{"compound": "Ti2AlN MAX phase", "method": "PBEsol+DMFT", "largest paramagnetic-state d-shell local moment at long times [μB]": 0.090, "maximum short-time (τ = 0) d-shell moment [μB]": 1.553, "quasiparticle mass enhancement 1/Z": 1.167}
{"compound": "NiPbF6", "space_group": "R-3", "method": "PBEsol+DMFT", "largest paramagnetic-state d-shell local moment at long times [μB]": 1.886, "maximum short-time (τ = 0) d-shell moment [μB]": 1.918}
{"compound": "Mg2V2IBr7", "space_group": "Cm", "method": "PBEsol+DMFT", "remark": "not the ground state", "largest paramagnetic-state d-shell local moment at long times [μB]": 2.993, "maximum short-time (τ = 0) d-shell moment [μB]": 3.078}
{"compound": "Sr2Fe4GeP3", "space_group": "Amm2", "method": "PBEsol+DMFT", "largest paramagnetic-state d-shell local moment at long times [μB]": 0.236, "maximum short-time (τ = 0) d-shell moment [μB]": 1.706, "quasiparticle mass enhancement 1/Z": 1.362}
{"compound": "TiPtCoAl", "space_group": "F-43m", "method": "PBEsol+DMFT", "remark": "not the ground state", "largest paramagnetic-state d-shell local moment at long times [μB]": 1.236, "maximum short-time (τ = 0) d-shell moment [μB]": 1.655}
{"compound": "HfNbN", "space_group": "P4/nmm", "method": "PBEsol+DMFT", "largest paramagnetic-state d-shell local moment at long times [μB]": 0.082, "maximum short-time (τ = 0) d-shell moment [μB]": 1.707, "quasiparticle mass enhancement 1/Z": 1.077}